r²SCAN+D3(BJ) gives monoclinic C4H6O4 [P2_1/c] a volume of the conventional unit cell (28 atoms) of 255.5 Å³.

r²SCAN+U gives rhombohedral MgCrF6 [R-3] a volume of the conventional unit cell (hexagonal axes) of 288.0 Å³, a number of formula units Z of 3 and a volume per atom of 12.00 Å³.

PBEsol predicts that tetragonal MnFe2Co [I4/mmm] (remark: doubtful) has a volume of the conventional unit cell (8 atoms) of 84.26 Å³.

HSE06 gives orthorhombic Mg2BiSbN4 [Pmn2_1] a volume of the conventional unit cell (Z = 2) of 238.7 Å³.

rev-vdW-DF2 predicts that monoclinic Ag2BiF8 [C2/m] has a volume of the conventional unit cell (22 atoms) of 343.0 Å³.

r²SCAN+SOC gives tetragonal CaZn2Ga4 [I4/mmm] a volume of the conventional unit cell (Z = 2) of 257.3 Å³.

PBEsol predicts that Ga8P4AsNSb2 [Cm] has a volume of the conventional unit cell of 672.3 Å³ and a number of formula units Z of 2.

GFN1-xTB (tight binding) predicts that trigonal Sn2Si [P3m1] has a volume of the conventional unit cell (Z = 2) of 177.6 Å³.

r2SCAN predicts that orthorhombic BiInSb2Te6 [Imm2] has a volume of the conventional unit cell of 648.5 Å³ and a number of formula units Z of 2.

r²SCAN+rVV10 predicts that KLa2AgS4 [Cmcm] has a volume of the conventional unit cell (Z = 4) of 850.6 Å³.

PBE gives Sn3Si5 [P1] a volume of the conventional unit cell of 206.9 Å³, a number of formula units Z of 1 and a volume per atom of 25.86 Å³.

LDA predicts that rhombohedral Ge2BiSbS5 [R3m] has a volume of the conventional unit cell (hexagonal axes) of 587.3 Å³ and a number of formula units Z of 3.

r²SCAN+rVV10 predicts that trigonal RbScHf2O6 [P-3m1] has a volume of the conventional unit cell (Z = 1) of 126.9 Å³.

r2SCAN predicts that monoclinic GaAlS3 [Cc] has a volume of the conventional unit cell of 439.2 Å³, a number of formula units Z of 4 and a volume per atom of 21.96 Å³.

revTPSS predicts that Sr2HfNbSe6 [P4/mmm] has a volume of the conventional unit cell (10 atoms) of 269.3 Å³ and a volume per atom of 26.93 Å³.

r2SCAN gives K16Na16SnO3(TeO3)15 [P3] a volume of the conventional unit cell (Z = 1) of 1699 Å³.

r2SCAN predicts that orthorhombic Ga2Al2As3Sb [Cmm2] has a volume of the conventional unit cell of 389.7 Å³ and a number of atoms in the cell of 16.

PBEsol predicts that orthorhombic HfCrSi [Pnma] has a volume of the conventional unit cell of 176.9 Å³ and a number of atoms in the cell of 12.

r²SCAN+rVV10 gives Zn3TeSe2O4 [P1] a volume of the conventional unit cell of 1352 Å³, a number of atoms in the cell of 80 and a volume per atom of 16.90 Å³.

r2SCAN gives orthorhombic Mg3ZnS3Te [Pmm2] a volume of the conventional unit cell of 192.8 Å³ and a number of formula units Z of 1.

vdW-DF2 gives rhombohedral Sc3CrO6 [R-3] a volume of the conventional unit cell (hexagonal axes) of 722.4 Å³ and a number of atoms in the cell of 60.

r2SCAN predicts that tetragonal Ba2InGe2 [P4/mbm] has a volume of the conventional unit cell (10 atoms) of 310.1 Å³ and a volume per atom of 31.01 Å³.

EAM (force field) gives cubic Fe15Co [Pm-3m] a volume of the conventional unit cell of 187.3 Å³ and a number of atoms in the cell of 16.

r²SCAN+rVV10 gives monoclinic CuAmBr6 [C2/m] a volume of the conventional unit cell (16 atoms) of 478.9 Å³ and a volume per atom of 29.93 Å³.

optB88-vdW predicts that B2 FeRh has a volume of the conventional unit cell (Z = 1) of 27.01 Å³.

LDA gives monoclinic GaZr6N3 [P2_1/m] a volume of the conventional unit cell (Z = 2) of 305.0 Å³.

PET-OMAD-S (machine-learned potential) gives orthorhombic NaLiH4N2 [Fdd2] a volume of the conventional unit cell of 584.7 Å³ and a number of formula units Z of 8.

HSE06 predicts that CuAgIn2Sb2S8 [Imm2] has a volume of the conventional unit cell (Z = 2) of 622.8 Å³.

PBEsol predicts that monoclinic Zn2Si2P3Sb [C2] has a volume of the conventional unit cell (16 atoms) of 328.3 Å³.

AM05 predicts that Li2InSn [Fm-3m] has a volume of the conventional unit cell of 304.7 Å³ and a number of atoms in the cell of 16.

PW91 gives O3-NaScO2 a volume of the conventional unit cell (hexagonal axes) of 143.0 Å³ and a number of atoms in the cell of 12.

r2SCAN predicts that monoclinic CsRbNa2TiTe4 [P2] has a volume of the conventional unit cell of 383.0 Å³ and a number of formula units Z of 1.